Calculations on rhombohedral K4Rb3CsI8 [R-3m] with r²SCAN+rVV10 yield a theoretical energy gap of 4.5 eV.
Calculations on orthorhombic ScY2N3 [Immm] with r2SCAN meta-GGA yield a theoretical energy gap of 0.5 eV.
Calculations on tetragonal Ta2ThBa2N6 [I4/mmm] with r2SCAN meta-GGA yield a theoretical energy gap of 0.9 eV.
With HSE06@PBE, we obtain for eitelite MgNa2C2O6 a theoretical energy gap of 6.7 eV.
With HSE06 hybrid DFT, we obtain for RbVH2Cl8 [P-1] a theoretical energy gap of 1.9 eV.
With HSEsol, we obtain for the (111) facet of cubic Pd3Eu [Pm-3m] (7.1 Å slab) a theoretical energy gap of 0.0 eV.
Calculations on K4Au2PBi [Amm2] (-2% uniaxial strain along [100]) with DD-r²SCANH yield a theoretical energy gap of 1.8 eV.
With HSE06 hybrid DFT, we obtain for the random-alloy phase of (Bi0.9585Ru0.0415)2Te3 [R-3m] a theoretical energy gap of 0.6 eV.